Simulation summary

formula, space group, theory, result
hexagonal MnCo₃, P6₃/mmc, DFT-r2SCAN, unit cell volume (8 atoms) 92.24 Å³
Mn3GeC, I4/mcm, DFT-PBE, cell volume V 224.0 Å³; number of atoms in the cell 20
monoclinic Ca₂UP₂O₁₀, C2/m, DFT-r2SCAN, unit cell volume 385.9 Å³; number of formula units Z 2
Ir4AgCu, Amm2, MACE-MPA-0 (machine-learned potential), unit cell volume 175.0 Å³; number of formula units Z 2
WGeSi2O8, Pm, PET-OMAD-S (machine-learned potential), unit cell volume 108.2 Å³; number of atoms in the cell 12; volume per atom 9.018 Å³
monoclinic Pb₂Zr₃O₈, C2/m, DFT-r2SCAN, unit cell volume (Z = 2) 416.3 Å³
cubic NiPtCuAl, F-43m, DFT-PBE, unit-cell volume (Z = 4) 210.2 Å³
Ta2AgAl5, P4/mmm, PET-OMAD-S (machine-learned potential), cell volume V (Z = 1) 128.4 Å³
rhombohedral CSi₃, R3m, MEAM (force field), "unit cell volume (hexagonal axes, 12 atoms) 183.4 Å³"
tetragonal CeYNi₂Bi₂, P-4m2, DFT-PBEsol, cell volume 134.1 Å³; number of formula units Z 1
Pt5NiAu4, P4/mmm, DFT-PBEsol, cell volume V (Z = 1) 153.2 Å³; volume per atom 15.32 Å³
rock-salt indium mononitride, Fm-3m, AM05, cell volume V 100.3 Å³; number of formula units Z 4
tetragonal HfAsBi, P4/nmm, DFT-r2SCAN, cell volume V 143.6 Å³; number of formula units Z 2
cupromolybdite (Cu₃Mo₂O₉), -, DFT-r2SCAN, cell volume 775.6 Å³; number of atoms in the cell 56
cubic Li₂NaBi, Fm-3m, RPBE, conventional cell volume (16 atoms) 358.3 Å³
orthorhombic PbGa₂O₄, Ama2, DFT-r2SCAN, conventional cell volume 424.2 Å³; number of atoms in the cell 28
orthorhombic FeAlF₅, Immm, DFT-PBE, unit-cell volume (14 atoms) 171.6 Å³
rhombohedral YPb₂Sb₂, R-3m, DFT-r2SCAN, volume of the unit cell (hexagonal axes) 505.2 Å³; number of atoms in the cell 15; volume per atom 33.68 Å³
antiperovskite Na₃OCl, -, DFT-PBEsol, volume of the conventional unit cell 90.26 Å³; number of atoms in the cell 5; volume per atom 18.05 Å³
trigonal SrRh₂S₆, P-31m, DFT-HSE06, cell volume V 177.4 Å³; number of formula units Z 1
CsLaMgF6, F-43m, DFT-HSE06, unit cell volume 669.6 Å³; number of formula units Z 4
Hf2ZrTiO8, I-4, DFT-PBEsol, cell volume V 259.4 Å³; number of formula units Z 2; volume per atom 10.81 Å³
rhombohedral Cd₃Zn₂S₄Se, R3m, DFT-r2SCAN, unit cell volume (hexagonal axes) 707.8 Å³; number of atoms in the cell 30
orthorhombic Sc₂FeC₂, Pnma, DFT-r2SCAN, conventional cell volume 258.2 Å³; number of atoms in the cell 20
tetragonal Nb₂MoPd, P4/mmm, DFT-PBEsol, volume of the unit cell (4 atoms) 65.19 Å³
orthorhombic TaSiC₂, Pmm2, DFT-PBEsol, volume of the conventional unit cell (4 atoms) 45.79 Å³; volume per atom 11.45 Å³
orthorhombic CePt₄Ga, Cmmm, DFT-r2SCAN, cell volume (12 atoms) 217.2 Å³; volume per atom 18.10 Å³
Ca2Zn3Se3TeS, Cm, DFT-HSE06, volume of the unit cell 519.7 Å³; number of formula units Z 2
hexagonal HCdOBr, P6₃mc, DFT-PBEsol, volume of the conventional unit cell 127.7 Å³; number of atoms in the cell 8; volume per atom 15.96 Å³
trigonal Ra₅Hg₄As₂, P-3m1, r2SCAN+D4, unit cell volume (Z = 1) 469.7 Å³
Li3Sn2Cl7, Cmc21, DFT-r2SCAN, volume of the unit cell (Z = 4) 1160 Å³
NaAlPo2, I4/mcm, DFT-PBEsol, unit cell volume (Z = 4) 483.3 Å³